According to r²SCAN+rVV10 shifted to the HSE06 gap, C12H9BrO in Cc has a refractive index at 589 nm (along b) of 1.64, a refractive index at 589 nm (nearly perpendicular to the ab plane) of 1.85 and a refractive index at 589 nm (at 7° from a) of 2.06.
According to r²SCAN shifted to the HSE06 gap, tetragonal Ba3Tm2O5Cl2 in No. 139 has a refractive index at 589 nm (across c) of 1.90 and a refractive index at 589 nm (along c) of 1.91.
At the r²SCAN shifted to the HSE06 gap level, CsB5O8 in Pnma shows a refractive index at 589 nm (along a) of 1.58, a refractive index at 589 nm (along b) of 1.61 and a refractive index at 589 nm (along c) of 1.61.
According to r²SCAN shifted to the HSE06 gap, monoclinic BaVO2(PO4) in No. 14 has a refractive index at 589 nm (at 43° from c) of 1.87, a refractive index at 589 nm (at 42° from a) of 1.96 and a refractive index at 589 nm (along b) of 2.00.
According to r²SCAN shifted to the HSE06 gap + SOC, monoclinic Li3Tl2I5 in No. 12 has a refractive index at 589 nm (at 24° from c) of 2.28, a refractive index at 589 nm (along b) of 2.31 and a refractive index at 589 nm (at 52° from a) of 2.32.
At the r²SCAN+rVV10 shifted to the HSE06 gap level, trigonal Cs3Sb2Br6Cl3 in No. 164 shows a refractive index at 589 nm (across c) of 2.30 and a refractive index at 589 nm (along c) of 2.28.
According to r²SCAN+rVV10 shifted to the HSE06 gap, triclinic C12H14Cl2N2Pd in No. 2 has a refractive index at 589 nm (at 39° from b) of 1.70, a refractive index at 589 nm (at 44° from c) of 1.92 and a refractive index at 589 nm (at 46° from c) of 1.95.
At the r²SCAN shifted to the HSE06 gap level, trigonal TlGaTeO6 in No. 163 shows a refractive index at 589 nm (across c) of 2.19 and a refractive index at 589 nm (along c) of 2.23.